DFT results

Pt3FeV2Ti6N3 [C2/m] was studied in r2SCAN meta-GGA, where its unit cell volume equals 391.9 Å³, its number of formula units Z equals 2 and its volume per atom equals 13.06 Å³. Within DFT (PBEsol), Ce2TiO6 [P-3m1] is found to have a unit-cell volume (9 atoms) of 106.4 Å³ and a volume per atom of 11.82 Å³.